First-principles data

- YSc4Pd5 in P4/mmm: GGA-PBEsol lowest zone-centre optic mode frequency (negative when imaginary) 44.64 cm^-1
- α-elemental nitrogen in #205, at 3 GPa: MACE-MPA-0+D3(BJ) (machine-learned potential) (remark: doubtful: the result may have an error that comes from the set-up or the analysis) lowest zone-centre optic mode frequency (negative when imaginary) 61.23 cm^-1
- ordered Mg0.75Cd0.25O in #47: GGA-PBEsol lowest zone-centre optic mode frequency (negative when imaginary) 117.8 cm^-1, ⟨ε∞⟩ 3.974, long-wavelength index of refraction (isotropic average) 1.994
- LiPdSiY in #216: r²SCAN lowest zone-centre optic mode frequency (negative when imaginary) 149.6 cm^-1
- As3Ga4InP2 in #160: GFN1-xTB (tight binding) lowest zone-centre optic mode frequency (negative when imaginary) 32.03 cm^-1
- CdHfO6Sc2 in #187: SevenNet-0 (machine-learned potential) lowest zone-centre optic mode frequency (negative when imaginary) -209.2 cm^-1
- Cd2MgO7Zn4 in #8, -1% biaxial strain in the (001) plane: HSE lowest zone-centre optic mode frequency (negative when imaginary) 32.83 cm^-1
- Nb5Ir in Cmmm: r²SCAN lowest zone-centre optic mode frequency (negative when imaginary) 128.2 cm^-1
- Hf2Sn in #65: SevenNet-0 (machine-learned potential) lowest zone-centre optic mode frequency (negative when imaginary) 55.40 cm^-1
- Al5As3InSb3 in #156, -1.5% biaxial strain in the (11-20) plane, other dimensions held: HSE lowest zone-centre optic mode frequency (negative when imaginary) 34.23 cm^-1
- AuCa2 in #64: PET-MAD-S 1.6 (machine-learned potential) (remark: doubtful: it relaxed to a cell whose proportions differ from the given one's by over 8%) lowest zone-centre optic mode frequency (negative when imaginary) -39.13 cm^-1
- tetragonal Fe2B in I4/mcm, at 8 GPa: HSE12s (remark: doubtful) lowest zone-centre optic mode frequency (negative when imaginary) -121.1 cm^-1